First-principles data

Formula; Symmetry; Case; Theory; Remark; Result
ScBr3; C2/m; -; r2SCAN+rVV10; -; conduction-band effective mass 1.90 m_e
In0.5Al0.5As0.75Sb0.25/InxAl1−xAs (x = 0.875), coherently strained to (001)-oriented GaSb; -; -; HSE06 + spin-orbit coupling; -; "CBO (In0.875Al0.125As relative to In0.5Al0.5As0.75Sb0.25) -0.518 eV; VBO (In0.5Al0.5As0.75Sb0.25 relative to In0.875Al0.125As) 0.072 eV; computed band gap Eg of In0.5Al0.5As0.75Sb0.25 0.894 eV; computed band gap Eg of In0.875Al0.125As 0.448 eV"
ScMgCu4Sn2; P4/mmm; -; r²SCAN; -; "CIE 1976 lightness 84; CIELAB a* -4; yellowness (b*) 3; C* (CIELAB color) 5"
Eu3Ga8; Immm; -; r²SCAN; -; "plasma frequency 3.22 eV; root-mean-square Fermi velocity 3.95 ×10⁵ m/s; product of resistivity and mean free path 22.3 ×10⁻¹⁶ Ω m²; ωp,min 1.75 eV; maximum plasma frequency 3.87 eV; ρλ product along the best axis 17.0 ×10⁻¹⁶ Ω m²"
MgCu2SiTe4; I-42m, tetragonal; copper-on-magnesium antisite defect, in the growth limit that most favours this defect; r2SCAN+rVV10 with HSE06 band edges; -; "defect formation energy at the valence band maximum (q = 0) 0.52 eV; defect formation energy at the valence band maximum (q = -1) 0.59 eV"
Ca2NaSbO; P4/mmm, tetragonal; -; PBEsol; -; computed energy gap 0.60 eV
Mg6GeO8; Fm-3m; Al on Ge's site; r2SCAN with HSE06 band edges; further charges may be stable; "(0/-) level relative to the valence band maximum 1.84 eV; (0/-) level's depth below the conduction band minimum 4.35 eV"
chalcopyrite ZnSiP2; I-42d, tetragonal; carbon substitutional on phosphorus, in the growth limit that most favours this defect; r2SCAN with HSE06 band edges; -; "defect formation energy at the valence band maximum (q = 0) 2.53 eV; defect formation energy at the valence band maximum (q = -1) 2.57 eV"
Pt2Ni; Pnma, orthorhombic; -; r²SCAN; -; "mean Bader charge on nickel atoms 0.53 e; mean Bader charge on platinum atoms -0.26 e"
wakefieldite (VYO4); -; -; r2SCAN with HSE06 band edges; only lower bounds; n-type doping limit below the CBM -0.96 eV
1L-MoxW1−xTe2 (x = 0.25)/1L-GaSe; -; -; r2SCAN+rVV10 with HSE06 band edges; -; CBO (Mo0.25W0.75Te2 relative to GaSe) -0.282 eV
PdRhNi2Si2; P4mm, tetragonal; -; r²SCAN; -; "shear modulus G 79.2 GPa; E 212 GPa; transverse contraction ratio 0.34; ρ 8.64 g/cc; bulk modulus B 220 GPa; universal anisotropy 1.2"
PuP2S6; P42/m, tetragonal; -; HSE06; -; computed energy gap 1.32 eV
ZnPdMn; P4/mmm, tetragonal; -; r²SCAN; -; total magnetic moment per atom 0.00 μB per atom
Rb2UCl6; C2/m; -; r2SCAN+U; -; atomic volume 32.8 Å³/atom
Al2Fe; Fd-3m, cubic; -; r²SCAN; -; "⟨V_Bader⟩(Fe) 23.2 Å³; ⟨V_Bader⟩(Al) 8.9 Å³"